Computed values

* monoclinic CsRb₂CeCl₈ (P2/m): r2SCAN+rVV10 energy above hull 43 meV/atom, cohesive energy 3.61 eV/atom, states at Fermi level 0.07 per eV per atom, unenhanced Sommerfeld coefficient 2.2 mJ/(mol K²), density 3.25 g/cm³
* LaIr$_2$Ge$_4$ (#62): r2SCAN meta-GGA energy above hull 41 meV/atom, cohesive energy 5.44 eV/atom, states at Fermi level 0.27 per eV per atom, unenhanced Sommerfeld coefficient 4.48 mJ/(mol K²), density 10.7 g/cm³, formation energy with spin-orbit coupling -0.615 eV/atom
* CsYbAlTe3 (Cmcm): r2SCAN+rVV10 energy above hull 29 meV/atom, cohesive energy 3.63 eV/atom, states at Fermi level 0.43 per eV per atom, unenhanced Sommerfeld coefficient 6.00 mJ/(mol K²), density 5.41 g/cm³, formation energy with spin-orbit coupling -1.235 eV/atom
* Zr$_2$RhZn (#123): r2SCAN meta-GGA energy above hull 49 meV/atom, cohesive energy 5.12 eV/atom, states at Fermi level 0.62 per eV per atom, unenhanced Sommerfeld coefficient 5.88 mJ/(mol K²), density 8.09 g/cm³
* EuSn$_2$Br$_6$ (#166): r2SCAN+rVV10 energy above hull 58 meV/atom, cohesive energy 3.30 eV/atom, states at Fermi level 0.19 per eV per atom, unenhanced Sommerfeld coefficient 4.05 mJ/(mol K²), density 4.68 g/cm³, formation energy with spin-orbit coupling -1.263 eV/atom
* VFeIrAl (#216): r2SCAN meta-GGA energy above hull 36 meV/atom, cohesive energy 5.58 eV/atom, states at Fermi level 0.38 per eV per atom, unenhanced Sommerfeld coefficient 3.60 mJ/(mol K²), density 10.4 g/cm³, formation energy with spin-orbit coupling -0.568 eV/atom
* Tl$_3$CrSb$_2$Te$_6$ (#12): r2SCAN+rVV10 energy above hull 14 meV/atom, cohesive energy 2.91 eV/atom, states at Fermi level 0.03 per eV per atom, unenhanced Sommerfeld coefficient 0.8 mJ/(mol K²), density 7.33 g/cm³, formation energy with spin-orbit coupling -0.259 eV/atom
* RhSnAs (#14): r2SCAN meta-GGA energy above hull 74 meV/atom, cohesive energy 4.27 eV/atom, states at Fermi level 0.42 per eV per atom, unenhanced Sommerfeld coefficient 2.97 mJ/(mol K²), density 8.20 g/cm³, formation energy with spin-orbit coupling -0.411 eV/atom
* Ni$_7$Pt$_2$Cu (#2): r2SCAN meta-GGA energy above hull 38 meV/atom, cohesive energy 4.82 eV/atom, states at Fermi level 0.83 per eV per atom, unenhanced Sommerfeld coefficient 19.6 mJ/(mol K²), density 12.19 g/cm³, formation energy with spin-orbit coupling -0.041 eV/atom
* AuCr$_4$S$_8$ (#216): r2SCAN meta-GGA energy above hull 90 meV/atom, cohesive energy 3.90 eV/atom, states at Fermi level 0.45 per eV per atom, unenhanced Sommerfeld coefficient 13.7 mJ/(mol K²), density 4.53 g/cm³, formation energy with spin-orbit coupling -0.747 eV/atom
* CuMg$_2$Se$_3$ (#193): r2SCAN meta-GGA energy above hull 112 meV/atom, cohesive energy 3.42 eV/atom, states at Fermi level 0.39 per eV per atom, unenhanced Sommerfeld coefficient 5.58 mJ/(mol K²), density 4.55 g/cm³
* Mg$_5$Zn$_2$ (#15): r2SCAN meta-GGA energy above hull 37 meV/atom, cohesive energy 1.68 eV/atom, states at Fermi level 0.37 per eV per atom, unenhanced Sommerfeld coefficient 6.09 mJ/(mol K²), density 2.96 g/cm³
* beta-V$_2$H (#12): r2SCAN meta-GGA energy above hull 9 meV/atom, cohesive energy 4.07 eV/atom, states at Fermi level 0.71 per eV per atom, unenhanced Sommerfeld coefficient 5.01 mJ/(mol K²), density 6.00 g/cm³; vs experiment: VH0.5 (alloy): Sommerfeld coefficient = 4.54 mJ/(mol K²)
* BaSrPtO$_4$ (#107): r2SCAN meta-GGA energy above hull 73 meV/atom, cohesive energy 5.03 eV/atom, states at Fermi level 0.10 per eV per atom, unenhanced Sommerfeld coefficient 1.61 mJ/(mol K²), density 7.77 g/cm³, formation energy with spin-orbit coupling -2.061 eV/atom
* ZrTi$_4$Ni (#123): r2SCAN meta-GGA energy above hull 63 meV/atom, cohesive energy 4.94 eV/atom, states at Fermi level 0.97 per eV per atom, unenhanced Sommerfeld coefficient 13.80 mJ/(mol K²), density 5.60 g/cm³
* Ta$_5$NbRu$_6$ (#71): r2SCAN meta-GGA energy above hull 3 meV/atom, cohesive energy 7.41 eV/atom, states at Fermi level 0.63 per eV per atom, unenhanced Sommerfeld coefficient 17.8 mJ/(mol K²), density 14.11 g/cm³, formation energy with spin-orbit coupling -0.414 eV/atom
* CaLaMg$_2$ (#123): r2SCAN meta-GGA energy above hull 17 meV/atom, cohesive energy 2.46 eV/atom, states at Fermi level 0.58 per eV per atom, unenhanced Sommerfeld coefficient 5.44 mJ/(mol K²), density 2.99 g/cm³
* skutterudite LaOs$_4$As$_{12}$: r2SCAN meta-GGA energy above hull 0.0 meV/atom, cohesive energy 4.61 eV/atom, states at Fermi level 0.53 per eV per atom, unenhanced Sommerfeld coefficient 21.2 mJ/(mol K²), density 9.47 g/cm³, formation energy with spin-orbit coupling -0.436 eV/atom; vs experiment: Sommerfeld coefficient = 49 mJ/(mol K²) (filled skutterudite)
* SmSbTe (P4/nmm): r2SCAN+rVV10 (remark: 4f levels left out) energy above hull 0.0 meV/atom, states at Fermi level 0.19 per eV per atom, unenhanced Sommerfeld coefficient 1.32 mJ/(mol K²), density 7.67 g/cm³, formation energy with spin-orbit coupling -1.378 eV/atom
* ScPd$_2$Ga$_3$ (#191): r2SCAN meta-GGA energy above hull 76 meV/atom, cohesive energy 4.13 eV/atom, states at Fermi level 0.33 per eV per atom, unenhanced Sommerfeld coefficient 4.62 mJ/(mol K²), density 7.85 g/cm³
* TiMo$_3$ (#71): r2SCAN meta-GGA energy above hull 7 meV/atom, cohesive energy 5.53 eV/atom, states at Fermi level 0.63 per eV per atom, unenhanced Sommerfeld coefficient 5.96 mJ/(mol K²), density 8.93 g/cm³
* U$_5$Re$_3$C$_8$ (#127): r2SCAN meta-GGA energy above hull 0.0 meV/atom, cohesive energy 7.22 eV/atom, states at Fermi level 0.60 per eV per atom, unenhanced Sommerfeld coefficient 22.6 mJ/(mol K²), density 14.34 g/cm³, formation energy with spin-orbit coupling -0.334 eV/atom
* TiPtAuAl (F-43m): r2SCAN meta-GGA energy above hull 105 meV/atom, cohesive energy 5.07 eV/atom, states at Fermi level 0.60 per eV per atom, unenhanced Sommerfeld coefficient 5.68 mJ/(mol K²), density 12.26 g/cm³, formation energy with spin-orbit coupling -0.733 eV/atom
* Y$_3$NiIn$_3$Si$_2$ (#189): r2SCAN meta-GGA energy above hull 96 meV/atom, cohesive energy 4.38 eV/atom, states at Fermi level 0.50 per eV per atom, unenhanced Sommerfeld coefficient 10.71 mJ/(mol K²), density 6.36 g/cm³